r2SCAN+rVV10 with HSE06 band edges predicts that a Te interstitial in rhombohedral Sb₂Te₃ (in the growth that favours it most) has a formation energy with Fermi level at valence band top (charge +2) of 2.11 eV, a formation energy with Fermi level at valence band top (charge +1) of 1.99 eV, a formation energy with Fermi level at valence band top (charge 0) of 1.80 eV and a formation energy with Fermi level at valence band top (charge -2) of 3.12 eV.
PET-MAD-S 1.6 (machine-learned potential) gives CaSnSe₂ [P4/mmm] a volume of 26.8 Å³/atom.